formula	Sommerfeld coefficient (measured) [mJ/(mol K²)]
CeRhIn5	429.8
MnSi (early sample of moderate quality)	38